Simulation summary

| Compound | Symmetry | Functional | Energy above the ground-state hull [meV/atom] | Cohesive energy (E_coh) [eV per atom] | DOS(E_F) [per eV per atom] | Bare electronic specific heat coefficient γ [mJ/(mol K²)] | Density [g cm⁻³] |
|---|---|---|---|---|---|---|---|
| Fe1 Rh5 Ti2 | Pbam | r2SCAN meta-GGA | 5 | 5.80 | 0.62 | 11.60 | 9.93 |